Simulation summary

SnGe3Si8 [P3m1]
functional: DFT-PBE
volume of the conventional unit cell (Z = 1): 268.0 Å³

Cs2TaNbO6 [Amm2]
functional: MACE-MPA-0+D3(BJ) (machine-learned potential)
cell volume (20 atoms): 319.2 Å³
volume per atom: 15.96 Å³

rhodium aluminide [P4_2/mmc]
functional: TPSS
unit cell volume: 113.0 Å³
number of atoms in the cell: 8
volume per atom: 14.12 Å³

InBr2I [C2/m]
functional: r2SCAN+rVV10
cell volume (Z = 2): 279.1 Å³

WRuCu [I4mm]
functional: MACE-MPA-0 (machine-learned potential)
volume of the conventional unit cell (Z = 2): 82.45 Å³

Nb3W3Mo3MnFe2 [Imm2]
functional: DFT-PBEsol
unit cell volume: 352.7 Å³
number of atoms in the cell: 24

BiInI2Br4 [P1]
functional: rVV10
unit cell volume: 289.5 Å³
number of atoms in the cell: 8

MgZnO2 [R-3m]
functional: PET-OMAD-S (machine-learned potential)
cell volume V (hexagonal axes): 114.5 Å³
number of formula units Z: 3
volume per atom: 9.538 Å³

Ba3Ti2SnO9 [Cmmm]
functional: DFT-PBE
cell volume V (30 atoms): 406.9 Å³
volume per atom: 13.56 Å³

TbCo6Ga6 [Immm]
functional: DFT-PBE
unit-cell volume: 357.2 Å³
number of formula units Z: 2
volume per atom: 13.74 Å³

K2HfH6 [P-62m]
functional: DFT-PBEsol
unit cell volume (Z = 1): 110.2 Å³

Li3BaMg2Sb3 [P-4m2]
functional: HSEsol
volume of the unit cell: 221.0 Å³
number of formula units Z: 1

L12 AuTi3
functional: PW91
volume of the unit cell: 67.60 Å³
number of atoms in the cell: 4

BaMgAl3 [F222]
functional: BEEF-vdW
unit-cell volume: 501.9 Å³
number of formula units Z: 4

ZrAgGe [I4/mmm]
functional: DFT-PBEsol
cell volume: 215.1 Å³
number of formula units Z: 4
volume per atom: 17.93 Å³

NiAs-type MgSe [P63/mmc]
functional: MS0
cell volume (Z = 2): 81.97 Å³